Simulation summary

formula & symmetry & method & result \\
\hline
rhombohedral InPb3 & R-3m, rhombohedral & DFT (r2SCAN) & density 10.17 g/cm³; cohesive energy 2.70 eV/atom; states at Fermi level 0.50 per eV per atom \\
monoclinic LiFe2F7 & C2/c, monoclinic & r2SCAN+U & density 3.10 g/cm³; energy above competing phases 18 meV/atom \\